DFT results

| compound | method | remark | result |
|---|---|---|---|
| orthorhombic FeP2(010)/cubic Cs2TeCl6(111) interface | r²SCAN+rVV10 with HSE06 band edges | - | band offset VBM(FeP2) − VBM(Cs2TeCl6) 0.234 eV; band offset CBM(FeP2) − CBM(Cs2TeCl6) -1.34 eV |
| hexagonal BN(0001)/tetragonal BiOBr(001) interface | r²SCAN+rVV10 with HSE06 band edges | - | band offset VBM(BN) − VBM(BiOBr) 1.42 eV |
| hexagonal ZnO(11-20)/orthorhombic InVO4(011) interface | r²SCAN+rVV10 with HSE06 band edges | - | band offset VBM(ZnO) − VBM(InVO4) 1.13 eV; band offset CBM(ZnO) − CBM(InVO4) -1.00 eV |
| Pnma YF3(101) on R-3m Ba2NF(01-12), fit 2 | r²SCAN+rVV10 with HSE06 band edges | - | band offset VBM(YF3) − VBM(Ba2NF) -6.83 eV; band offset CBM(YF3) − CBM(Ba2NF) 1.64 eV |
| cubic CdTe(110)/chalcopyrite ZnSnSb2(110) interface | r²SCAN+rVV10 with dielectric-dependent hybrid r²SCAN band edges | not checked against measurements | band offset VBM(CdTe) − VBM(ZnSnSb2) -0.95 eV; band offset CBM(CdTe) − CBM(ZnSnSb2) 0.34 eV |
| cubic InP(110)/tetragonal ZnSnP2(110) interface | DFT-HSE06 | not checked against measurements | band offset VBM(InP) − VBM(ZnSnP2) -0.03 eV; band offset CBM(InP) − CBM(ZnSnP2) -0.36 eV |
| Ibam Ba2ZnBi2(110) on R3m Sb2TeSe2(0001) | r²SCAN+rVV10 with HSE06 band edges | - | band offset VBM(Ba2ZnBi2) − VBM(Sb2TeSe2) 1.44 eV; band offset CBM(Ba2ZnBi2) − CBM(Sb2TeSe2) 0.964 eV |
| pyrochlore Gd2Ti2O7(110)/SiO2(100) (I-42d) interface | r²SCAN+rVV10 with HSE06 band edges | 4f levels left out | band offset VBM(Gd2Ti2O7) − VBM(SiO2) 0.858 eV; band offset CBM(Gd2Ti2O7) − CBM(SiO2) -2.48 eV |
| half-Heusler TmNiSb(100)/cubic SrTiO3(100) interface | r²SCAN+rVV10 with HSE06 band edges | 4f levels left out | band offset VBM(TmNiSb) − VBM(SrTiO3) 3.28 eV; band offset CBM(TmNiSb) − CBM(SrTiO3) 0.326 eV |
| antifluorite Mg2Si(111)/trigonal La2O3(0001) interface | r²SCAN+rVV10 with HSE06 band edges | - | band offset VBM(Mg2Si) − VBM(La2O3) 3.37 eV; band offset CBM(Mg2Si) − CBM(La2O3) -1.36 eV |
| P-3m1 Pr2O3(0001) on P41212 TeO2(110) | r²SCAN+rVV10 with HSE06 band edges | 4f levels left out | band offset VBM(Pr2O3) − VBM(TeO2) -0.466 eV; band offset CBM(Pr2O3) − CBM(TeO2) 0.604 eV |
| cubic SrO(100)/trigonal CaMg2N2(0001) interface | r²SCAN+rVV10 with HSE06 band edges | - | band offset VBM(SrO) − VBM(CaMg2N2) -2.25 eV; band offset CBM(SrO) − CBM(CaMg2N2) -0.786 eV |
| tetragonal LiOH(001)/cubic CsPbF3(100) interface | r²SCAN+rVV10 with HSE06 band edges | - | band offset VBM(LiOH) − VBM(CsPbF3) -2.25 eV; band offset CBM(LiOH) − CBM(CsPbF3) 1.18 eV |
| orthorhombic Rb2PtS2(011)/rock-salt MgO(100) interface | r²SCAN+rVV10 with HSE06 band edges | - | band offset VBM(Rb2PtS2) − VBM(MgO) 2.30 eV; band offset CBM(Rb2PtS2) − CBM(MgO) -1.99 eV |
| rhombohedral Bi2Te2S(0001)/rhombohedral SnSb2Te4(0001) interface | r²SCAN+rVV10 with HSE06 band edges | - | band offset VBM(Bi2Te2S) − VBM(SnSb2Te4) -0.570 eV; band offset CBM(Bi2Te2S) − CBM(SnSb2Te4) -0.555 eV |
| rhombohedral Bi2GeTe4(0001)/orthorhombic GeS(100) interface | r²SCAN+rVV10 with HSE06 band edges | - | band offset VBM(Bi2GeTe4) − VBM(GeS) 0.0346 eV; band offset CBM(Bi2GeTe4) − CBM(GeS) -1.31 eV |
| tetragonal ZnSnP2(100)/cubic NaCl(100) interface | r²SCAN+rVV10 with HSE06 band edges | - | band offset VBM(ZnSnP2) − VBM(NaCl) 2.09 eV; band offset CBM(ZnSnP2) − CBM(NaCl) -2.88 eV |
| cubic PbS(111)/orthorhombic K2S3(110) interface | r²SCAN+rVV10 with HSE06 band edges | - | band offset VBM(PbS) − VBM(K2S3) 0.579 eV; band offset CBM(PbS) − CBM(K2S3) -1.34 eV |
| cubic SiGe(110)/tetragonal Ga2AsP(100) [zincblende (110)] interface | DFT-HSE06 | not checked against measurements | band offset VBM(SiGe) − VBM(Ga2AsP) 0.49 eV; band offset CBM(SiGe) − CBM(Ga2AsP) -0.25 eV |
| chalcopyrite MgGeP2(101)/tetragonal AgAlSe2(101) interface, coincidence cell 4 | r²SCAN+rVV10 with dielectric-dependent hybrid r²SCAN band edges | this method missed its lab check | band offset VBM(MgGeP2) − VBM(AgAlSe2) 0.19 eV; band offset CBM(MgGeP2) − CBM(AgAlSe2) -0.33 eV |
| TiO2(101) (I41/amd)/orthorhombic Ag2O3(010) interface | r²SCAN+rVV10 with HSE06 band edges | - | band offset VBM(TiO2) − VBM(Ag2O3) -0.210 eV; band offset CBM(TiO2) − CBM(Ag2O3) 1.68 eV |
| F-43m AlP(110) on F-43m CuCl(110) | r²SCAN+rVV10 | this method missed its lab check | band offset VBM(AlP) − VBM(CuCl) -0.57 eV; band offset CBM(AlP) − CBM(CuCl) 0.42 eV |
| triclinic In4Sn3O12(01-1)/trigonal SrMg2N2(0001) interface | r²SCAN+rVV10 with HSE06 band edges | - | band offset VBM(In4Sn3O12) − VBM(SrMg2N2) -2.29 eV; band offset CBM(In4Sn3O12) − CBM(SrMg2N2) -2.46 eV |
| tetragonal CdSnP2(100)/tetragonal CdSnAs2(100) interface, coincidence cell 2 | r²SCAN+rVV10 | not checked against measurements | band offset VBM(CdSnP2) − VBM(CdSnAs2) -0.29 eV; band offset CBM(CdSnP2) − CBM(CdSnAs2) 0.54 eV |
| cubic CdS(110)/cubic InAs(110) interface | r²SCAN+rVV10 | - | band offset VBM(CdS) − VBM(InAs) -1.13 eV |
| P21/c Sr2B2O5(001) on F-43m SiC(110) | r²SCAN+rVV10 with HSE06 band edges | - | band offset VBM(Sr2B2O5) − VBM(SiC) -3.08 eV; band offset CBM(Sr2B2O5) − CBM(SiC) 0.86 eV |
| tetragonal CdSiAs2(101)/tetragonal CuInSe2(101) interface | DFT-HSE06 | this method missed its lab check | band offset VBM(CdSiAs2) − VBM(CuInSe2) 0.38 eV; band offset CBM(CdSiAs2) − CBM(CuInSe2) 1.11 eV |
| P-3m1 La2O2S(0001) on Fd-3m Ge(111) | r²SCAN+rVV10 with HSE06 band edges | - | band offset VBM(La2O2S) − VBM(Ge) -2.76 eV; band offset CBM(La2O2S) − CBM(Ge) 0.650 eV |
| tetragonal Sr3Ti2O7(001)/orthorhombic BaTiO3(100) interface | r²SCAN+rVV10 with HSE06 band edges | - | band offset VBM(Sr3Ti2O7) − VBM(BaTiO3) -0.251 eV; band offset CBM(Sr3Ti2O7) − CBM(BaTiO3) -0.314 eV |
| Fm-3m RbCl(100) on I4/mmm BaO2(001) | r²SCAN+rVV10 with HSE06 band edges | - | band offset VBM(RbCl) − VBM(BaO2) -1.60 eV; band offset CBM(RbCl) − CBM(BaO2) 0.83 eV |
| double perovskite Ca3WO6(10-1)/rhombohedral LaCuO2(01-12) interface | r²SCAN+rVV10 with HSE06 band edges | - | band offset VBM(Ca3WO6) − VBM(LaCuO2) -1.80 eV; band offset CBM(Ca3WO6) − CBM(LaCuO2) -0.995 eV |
| Fm-3m NaBr(110) on F-43m InP(110), fit 2 | r²SCAN+rVV10 with HSE06 band edges | - | band offset VBM(NaBr) − VBM(InP) -2.24 eV; band offset CBM(NaBr) − CBM(InP) 1.72 eV |